With r2SCAN, we obtain for C15 LaOs2 [Fd-3m] a Fermi velocity of 3.48 10⁵ m/s. Calculations on CaAu$_2$Ga$_2$ [I4/mmm] with r2SCAN yield an energy of formation of -0.58 eV/atom. With r2SCAN, we obtain for Nb$_5$Mo$_3$ [P4/mmm] a lowest optical phonon at the zone centre (negative if imaginary) of 49.65 cm⁻¹. With r2SCAN+rVV10, we obtain for a (001)-oriented surface of CuInTeS [I2$_1$2$_1$2$_1$] (top layer a half-occupied layer of Te, then In, from the bulk band edges) a surface electron affinity of 4.20 eV. With r2SCAN, we obtain for Sc$_2$InGa$_2$ [P4/mbm] an interband ε2 (0.5 eV) of 39, an interband ε2 (0.75 eV) of 37, an interband ε2 (1 eV) of 35, an interband ε2 (1.25 eV) of 26, an interband ε2 (1.5 eV) of 20 and an interband ε2 (2 eV) of 19. With AFQMC on cohesion (against r2SCAN), we obtain for Al$_2$GeSe [I$\bar{4}$2d] a correction by AFQMC to the cohesive energy of 0.07 eV per atom. Calculations on the cubic CdSe(110)/K$_2$O(110) heterojunction with r2SCAN+rVV10 with HSE06 band edges yield a valence offset (film less substrate) of 0.29 eV and a conduction offset (film less substrate) of -1.54 eV. With r2SCAN with HSE06 band edges, we obtain for a Ta-on-Li antisite defect (Ta$_{Li}$) in beta-Li$_3$TaO$_4$ [C2/c] (site 8f at 0.04 0.1 0.13, in the growth that favours it most) (remark: further charges may be stable) a formation energy with Fermi level in mid gap of -1.77 eV. With r2SCAN, we obtain for LaCuAsP [I4/mmm] a states at the Fermi level of 0.19 per eV per atom. Calculations on CaPbTe$_2$ [R$\bar{3}$m] with r2SCAN (remark: doubtful) yield a lattice thermal conductivity across the c axis at 300 K of 1.444 W/(m K). With r2SCAN, we obtain for Ca$_3$Ti$_2$O$_7$ [Pbcn] a mean Bader basin volume (Ca) of 11.8 Å³, a mean Bader basin volume (Ti) of 6.7 Å³ and a mean Bader basin volume (O) of 13.5 Å³. With rev-vdW-DF2, we obtain for WMoSSe$_3$ [P2$_1$/m] (at 1 GPa) (remark: doubtful) a mean electron mass of 0.78 m_e.